First-principles data

## hexagonal YTiSi$_{3}$ (space group P6$_{3}$/mmc)
r2SCAN results
energy above hull (E$_{hull}$): 73 meV/atom
atomization energy per atom: 5.20 eV atom⁻¹
DOS at E$_{F}$: 0.25 per eV per atom
unrenormalised electronic heat capacity coefficient: 2.90 mJ/(mol K²)
density ρ: 4.06 g cm⁻³

## Ca2CoSn2 (space group C2/m)
r2SCAN results
energy above hull (E$_{hull}$): 129 meV/atom
atomization energy per atom: 3.55 eV atom⁻¹
DOS at E$_{F}$: 0.45 per eV per atom
unrenormalised electronic heat capacity coefficient: 5.35 mJ/(mol K²)
density ρ: 4.92 g cm⁻³
DFT+SOC formation energy: -0.472 eV atom⁻¹